HSE06 predicts that CdGaSn2 (space group P4/mmm) (remark: doubtful) has an electronic density of states near the Fermi level (within about 0.2 eV) of 0.396 states/eV per atom and an average electron speed at the Fermi level of 10.89 10⁵ m/s. LDA predicts that SiGe2 (space group Pnnm) has an electronic density of states near the Fermi level (within about 0.2 eV) of 0.332 states/eV per atom. LAK predicts that Ta3Ge2Si4 (space group C222) has an electronic density of states near the Fermi level (within about 0.2 eV) of 0.323 states/eV per atom. r2SCAN+SOC predicts that V2Rh (space group Fd-3m) (on the lattice of Fe2Rh) has an electronic density of states near the Fermi level (within about 0.2 eV) of 0.493 states/eV per atom.